First-principles data

CaMg2In8 intermetallic (space group C2/m) by r2SCAN -> elastic constant (C46) 0.6 GPa